Calculated properties

PBEsol run on Cd2HgSe3 [P3m1, No. 156] finished: lowest optical phonon frequency at Γ (imaginary shown as negative) = 23.87 1/cm, average lattice thermal conductivity at 300 K = 2.141 W/(m·K), 300 K lattice thermal conductivity (LTC) transverse to the c axis = 2.307 W/(m·K), average κL at 300 K (isotopically pure) = 2.163 W/(m·K)
r2SCAN+rVV10 run on CrC3N3H6S6 [R-3, No. 148] finished: μ_0M_s = 0.12 T
r2SCAN run on film of crystalline ZrAlC2 on HfSiO4 (remark: a learned potential made the glass; this method failed its lab check) finished: metal gate effective work function = 3.910 eV
r2SCAN run on LaRhGe3 [I4mm, No. 107] finished: cell volume per atom = 19.9 Å³/atom
r2SCAN run on KNa6Au4 [P-6m2, No. 187] finished: 450 nm reflectance = 41 %, 550 nm reflectance = 38 %, 633 nm reflectance = 42 %, 650 nm reflectance = 50 %
r2SCAN run on K2Pu(BO3)2 [R-3m, No. 166] finished: magnitude of the Pu spin magnetic moment with spin-orbit coupling = 3.41 μB, net μ_spin (SOC) = 3.86 μB per formula unit
r2SCAN + SOC run on double perovskite Sr2LaBiO6, CB electrons finished: largest ratio of power factor to scattering time at 300 K with a thermopower of at least 100 μV/K in magnitude = 5.5 ×10¹⁰ W/(m K² s)
r2SCAN+rVV10 run on TaCo4Ga3 [I4/mmm] finished: enthalpy of formation = -0.30 eV/atom
PBEsol run on Ti2MoPd [Fm-3m, No. 225], neutral palladium vacancy, 32-atom cell finished: mean density of states in a window of roughly ±0.4 eV centred on EF = 0.633 states/eV per atom
r2SCAN run on YRhZn2 [Cmcm, No. 63] finished: DOS(EF) = 0.53 per eV per atom
r2SCAN+rVV10 run on Na2AcPaSe4 [P2/m, No. 10] finished: actinium electric field gradient (Vzz) = 8.34 ×10²¹ V/m², electric field gradient asymmetry η at the actinium nucleus = 0.93
r2SCAN+rVV10 run on SrErCuTe3 [Cmcm, No. 63] finished: E(VB) − E(VB−1) = 0.00 eV
r2SCAN + SOC run on C9H13ClN2O5 [P-1, No. 2] finished: spin splitting ΔEVB = 0.00 meV, valence-band spin-splitting strength αv = 0.00 eV Å, spin splitting of the conduction band = 0.00 meV, conduction-band spin-splitting coefficient α = 0.00 eV Å
r2SCAN run on IrSb [P63/mmc, No. 194], neutral iridium vacancy, Ir-rich finished: energy of formation with atoms fixed at their unrelaxed positions = 0.10 eV, net moment change = 0.0 μB
HSE06 run on Ba5Ru2O9I2 [R-3m, No. 166] finished: theoretical smallest valence-to-conduction band separation at the same k-point = 2.60 eV
MS-PBEl run on Cd2PbSTe2 [P3m1, No. 156], on the lattice of Cd2HgSTe2 finished: theoretical band gap Eg = 0.94 eV
r2SCAN + SOC run on CaTiWO6 [P-31c], electrons (remark: The electrons are so heavy that they may hop rather than move in bands, which the calculation assumes) finished: Seebeck coefficient at 300 K and a carrier concentration of 1e+18 cm⁻³ = -826 μV/K, Seebeck coefficient at 300 K and a carrier concentration of 1e+19 cm⁻³ = -628 μV/K, Seebeck coefficient at 300 K and a carrier concentration of 1e+20 cm⁻³ = -430 μV/K, Seebeck coefficient at 300 K and a carrier concentration of 1e+21 cm⁻³ = -242 μV/K
r2SCAN+rVV10 with HSE06 band edges run on Cu2ZnGeTe3S [Cm, No. 8], sulfur vacancy, in the growth that favours it most finished: formation energy with the Fermi level at midgap = 1.50 eV
r2SCAN + SOC run on K2MgB4N4H20 [I41/a, No. 88], hole carriers (remark: The holes are so heavy that they may hop rather than move in bands, which the calculation assumes) finished: Seebeck coefficient at 900 K and a carrier concentration of 1e+18 cm⁻³ = 816 μV/K, Seebeck coefficient at 900 K and a carrier concentration of 1e+19 cm⁻³ = 617 μV/K, Seebeck coefficient at 900 K and a carrier concentration of 1e+20 cm⁻³ = 419 μV/K, Seebeck coefficient at 900 K and a carrier concentration of 1e+21 cm⁻³ = 219 μV/K
r2SCAN+rVV10 run on Sr2GeTe2S2 [P21/m, No. 11] finished: theoretical smallest valence-to-conduction band separation at the same k-point = 0.96 eV, theoretical E_gap with SO coupling = 0.59 eV
r2SCAN run on LiSrIn4(112) [Cmcm, No. 63] finished: surface energy σ = 0.56 J/m2
r2SCAN run on Yb2Zn(SO4)2(TeO3)2 [P-1, No. 2] finished: theoretical band gap Eg = 0.83 eV
r2SCAN run on TaNiGa [P-6m2], (11-20) surface, 6.2 Å film finished: electron work function = 4.76 eV
PBEsol run on CaGa4 [I4/mmm, No. 139] finished: mean density of states in a window of roughly ±0.2 eV centred on EF = 0.207 states/eV per atom, direction-averaged ωp = 4.921 eV, intraband plasma energy for polarisation parallel to the basal plane = 5.661 eV, Drude plasma frequency for light polarized along c = 2.923 eV, direction-averaged ρλ = 21.25 10⁻¹⁶ Ω m², basal-plane resistivity scaling figure of merit (ρ0λ) = 16.54 10⁻¹⁶ Ω m²